| formula | space group | theory | result |
|---|---|---|---|
| tetragonal BaAl2Ge2 | #139 | DFT-r2SCAN | worst-axis ρ_0λ 116 ×10⁻¹⁶ Ω m² |
| hexagonal HfFeSb | #189 | DFT-r2SCAN | worst-axis ρ_0λ 65.4 ×10⁻¹⁶ Ω m² |
| orthorhombic Mg5In2 | #63 | DFT-r2SCAN | worst-axis ρ_0λ 20.1 ×10⁻¹⁶ Ω m² |
| monoclinic Ca5Au6Ga4 | #8 | DFT-r2SCAN | worst-axis ρ_0λ 81.4 ×10⁻¹⁶ Ω m² |
| MgAg2Zn3 | Fmmm | DFT-r2SCAN | worst-axis ρ_0λ 15.9 ×10⁻¹⁶ Ω m² |
| monoclinic Y4Se3S2 | #12 | r2SCAN+rVV10 | worst-axis ρ_0λ 32.2 ×10⁻¹⁶ Ω m² |
| orthorhombic Y5Pd6In11 | #65 | DFT-r2SCAN | worst-axis ρ_0λ 57.2 ×10⁻¹⁶ Ω m² |
| tetragonal Zr2Ru5ZnSi2 | #127 | DFT-r2SCAN | worst-axis ρ_0λ 33.2 ×10⁻¹⁶ Ω m² |
| La3Ir2Ge4 | C2/m | DFT-r2SCAN | worst-axis ρ_0λ 42.2 ×10⁻¹⁶ Ω m² |
| hexagonal La3AgGa3Ge2 | #189 | DFT-r2SCAN | worst-axis ρ_0λ 29.5 ×10⁻¹⁶ Ω m² |
| monoclinic Zn2Ga3 | #12 | DFT-r2SCAN | worst-axis ρ_0λ 8.06 ×10⁻¹⁶ Ω m² |
| BaSc2Ni9 | R-3m | DFT-r2SCAN | worst-axis ρ_0λ 20.5 ×10⁻¹⁶ Ω m²; spin polarisation of the current 11 % |